First-principles data

r2SCAN and r2SCAN+rVV10 gives C<sub>4</sub>H<sub>4</sub>O<sub>4</sub>N<sub>2</sub> in No. 14 a highest polar longitudinal frequency of 3229 cm-1.

r2SCAN+rVV10 predicts that SbBSe in No. 166 (biaxially strained by +4.5% in the (0001) plane) has a volume of 20.4 Å³ per atom.

r2SCAN+rVV10 predicts that MgIn4Bi3 in P-1 has a band centre from the Fermi level (filled shells, Bi 6p) of -2.65 eV.

vdW-DF-cx gives Hf<sub>2</sub>ZrC<sub>3</sub> in No. 139 (remark: doubtful: it includes the strain energy of another functional's geometry) a formation energy of -1.06 eV per atom.

r2SCAN gives NbRuPd<sub>2</sub> in No. 51 a nearest neighbours (Nb–Pd) of 2.70 Å and a nearest neighbours (Nb–Ru) of 2.72 Å.

r2SCAN+rVV10 shifted to the HSE06 gap predicts that BaGdAgSe<sub>2</sub>S in No. 63 has a refractive index at 589 nm (along a) of 2.77, a refractive index at 589 nm (along b) of 2.70 and a refractive index at 589 nm (along c) of 2.73.

HSE06 with spin-orbit coupling gives PbLaS in No. 129 a narrowing of HSE06's band gap by spin-orbit coupling of 0.00 eV.

r2SCAN+rVV10 predicts that Sr<sub>11</sub>P<sub>10</sub> in No. 71 has an electron density of states mass of 1.9 m_e, an effective density of conduction states at 300 K of 6.4e+19 per cm³, a distance to the next conduction band of 0.43 eV, a hole mass of 0.36 m_e, a hole density of states mass of 0.41 m_e and an effective density of valence states at 300 K of 6.5e+18 per cm³.

r2SCAN+rVV10 predicts that UH4C8O6 in P-1 has a highest phonon frequency of 3205 cm-1, a mean phonon frequency of 883 cm-1, a Debye temperature of the mean phonon frequency of 1693 K, a widest phonon gap of 1544 cm-1, a zero point energy of 164.2 meV/atom and an isochoric specific heat at 298 K of 0.510 J/(g K).

HSE06 gives Ba<sub>2</sub>PdAuP<sub>2</sub> in No. 187 a formation energy of -1.04 eV per atom.

r2SCAN+rVV10 predicts that AlSiSe3 in P-31m has a net magnetic moment of 0.00 μB per atom.

TASK predicts that the (10-10) face of NbAu<sub>2</sub> in No. 191 (12.0 Å thin film) has a density of states within about 0.2 eV of the Fermi level of 0.727 states/eV per atom.

r2SCAN with HSE06 band edges gives Mg on Cu's site in MgCuAs in P4/nmm (remark: further charges may be stable) a transition level above valence band (+1/0) of 0.22 eV and a transition level below conduction band (+1/0) of 0.01 eV.

PBEsol gives Pb<sub>2</sub>SnSTe<sub>2</sub> in No. 156 (pressurized to 3 GPa) a lowest optical phonon at the zone centre (negative if imaginary) of 55.33 cm⁻¹.

r2SCAN gives Ca<sub>2</sub>YSbO<sub>6</sub> in No. 148 an electronic permittivity of 3.65, an ionic permittivity of 13.7, a refractive index of 1.91, a birefringence of 0.031, a reflectance below the gap of 0.098 and an electronic polarisability of 15.0 Å³ per formula unit.

r2SCAN gives BaY<sub>2</sub>O<sub>4</sub> (barium yttrium oxide) in No. 62 a specific heat at 300 K of 0.397 J/(g K).

r2SCAN gives Nb<sub>2</sub>Zn<sub>3</sub>Ga<sub>3</sub> in No. 47 a shear modulus of 80.5 GPa, a Young's modulus of 202 GPa, a Poisson ratio of 0.26, a density of 8.12 g/cm³, a hydrostatic bulk modulus of 138 GPa and a universal anisotropy index of 0.02.

r2SCAN predicts that KIn<sub>4</sub> in No. 139 has a nearest neighbours (In–In) of 2.86 Å and a nearest neighbours (K–In) of 3.71 Å.

r2SCAN predicts that Cs<sub>3</sub>RbTlAl<sub>3</sub>S<sub>8</sub> in No. 2 has a density of 3.66 g/cm³, an energy above competing phases of 11 meV/atom and a cohesive energy of 3.81 eV/atom.

PBEsol gives CsSbS<sub>2</sub> in No. 160 (remark: doubtful) a mean electronic relative permittivity of 8.879 and a long-wavelength refractive index (mean over directions) of 2.980.

Boltzmann equation in r2SCAN+rVV10 gives PtGeS in Pca21 (temperature: 300) a mean lattice thermal conductivity in r2SCAN with dispersion forces at 300 K of 25.7 W/(m K), a lattice thermal conductivity in its worst direction at 300 K by the Boltzmann equation in r2SCAN of 21.93 W/(m K), a ratio of the best direction's lattice thermal conductivity to the worst's at 300 K by the Boltzmann equation in r2SCAN of 1.32, a mean width of the phonons, as a share of their frequency, at 300 K by the Boltzmann equation in r2SCAN of 0.30 % and a share of the lattice thermal conductivity that is tunnelling between modes at 300 K by the Boltzmann equation in r2SCAN of 0.00 %.

r2SCAN gives La<sub>3</sub>Co<sub>2</sub>In<sub>4</sub> in No. 174 (remark: With all its spins parallel, the crystal lies 83 meV per spin above this order in r2SCAN, which is far more than in the model. So its spins don't follow the model, and none of these values can be relied on) a Curie Weiss temperature of 87 K.

PET-OMat-S (machine-learned potential) predicts that CrPt<sub>12</sub>Zn<sub>3</sub> in No. 123 (biaxially strained by -1.5% in the (001) plane) has a volume of 14.8 Å³ per atom.

rVV10 gives YHBrI in No. 186 (-1% [0001] uniaxial strain) an energy relative to the unstrained cell of 0.280 meV/atom and a uniaxial stress, positive in tension of -0.372 GPa.

r2SCAN with HSE06 band edges gives substitutional Mn on the Sn site (Mn<sub>Sn</sub>) in cubic barium tin oxide in No. 221 (Δμ at the growth limit of lowest defect ΔH<sub>f</sub>) (remark: further charges may be stable) a formation energy with Fermi level at valence band top (charge -1) of 3.44 eV and a formation energy with Fermi level at valence band top (charge -2) of 6.70 eV.

r2SCAN+U, scaled to measurement gives Mg<sub>4</sub>HgS<sub>5</sub> in No. 160 an energy of Mn²⁺'s emission from r2SCAN+U of 2.27 eV.

In experiments on BaPtSi3 (I4mm), the Debye temperature is 345 K (BaNiSn3 type, resistivity, Bloch-Grüneisen fit). r2SCAN predicts that BaPtSi<sub>3</sub> in No. 107 (remark: metallic, and in good metals electrons carry most of the heat) has an electronic thermal conductivity by Wiedemann Franz at 300 K of 28 W/(m K), a bulk over shear modulus of 1.65, a longitudinal sound speed of 4.98 km/s, a transverse sound speed of 2.88 km/s, a mean sound speed of 3.20 km/s, a Debye temperature of 352 K and a minimum lattice thermal conductivity of 0.82 W/(m K).

r2SCAN gives MoO3 in Pna21 a powder d of 4.66 pm/V, a largest d with pump and harmonic polarised alike of 11.4 pm/V and a Miller ratio of 0.059 pm/V.

r2SCAN gives La<sub>2</sub>Ru<sub>2</sub>Ga in No. 15 an interband ε2 (3 eV) of 16 and an interband ε2 (5 eV) of 7.7.

r2SCAN+rVV10 gives Ba<sub>4</sub>SbAsO in No. 107 an electrons per atom (filled shells, As 4s) of 1.8, a band centre from the valence band top (filled shells, As 4s) of -8.93 eV, an electrons per atom (filled shells, As 4p) of 4.8, a band centre from the valence band top (filled shells, As 4p) of -0.94 eV, an electrons per atom (filled shells, O 2p) of 5.3 and a band centre from the valence band top (filled shells, O 2p) of -2.92 eV.

r2SCAN+U gives ScCrAsO6 in P42nm a volume of 10.1 Å³ per atom.

r2SCAN+rVV10 predicts that a-Ge<sub>0.31</sub>Si<sub>0.26</sub>Te<sub>0.21</sub>Se<sub>0.22</sub> (remark: a learned potential made the glass) has a density of 4.425 g/cm³, a Young's modulus of 36.444 GPa, a mean coordination of 3.147, a mean bond length of 2.478 Å and a formation energy of -0.024 eV/atom.